Simulation summary

According to r²SCAN+rVV10, Sc6CoTe2 [No. 189] has a volume of the unit cell (Z = 1) of 192.6 Å³.
At the MACE-MPA-0 (machine-learned potential) level, SiSn [No. 187] shows a volume of the unit cell of 110.5 Å³ and a number of formula units Z of 2.
At the SevenNet-l3i5 (machine-learned potential) level, Pb3F5I [Cmc21] (remark: doubtful: it relaxed to a cell whose proportions differ from the given one's by over 8%) shows a volume of the unit cell of 810.5 Å³, a number of atoms in the cell of 36 and a volume per atom of 22.51 Å³.
At the r²SCAN+rVV10 level, Bi2SnS4 [R-3m] shows a volume of the unit cell (hexagonal axes) of 538.0 Å³, a number of formula units Z of 3 and a volume per atom of 25.62 Å³.